C4Cl3CoO4Si (space group #146) (uniaxial [11-20] strain of -1.5%) was studied in HSE06+BSE, where its energy of the lowest bright exciton equals 3.108 eV and its refractive index at 589 nm with excitons equals 1.795.

Within G0W0+BSE, PtSe2O8 (space group #12) is found to have an energy of the lowest bright exciton of 4.319 eV and a refractive index at 589 nm with excitons of 1.914.

RbPbIrH6 (space group #156) was studied in HSE06+BSE, where its energy of the lowest bright exciton equals 2.511 eV.

Within HSE06+BSE, AlSiO3 (space group #162) (uniaxial [1-100] strain of -2%) is found to have an energy of the lowest bright exciton of 5.724 eV and a refractive index at 589 nm with excitons of 1.848.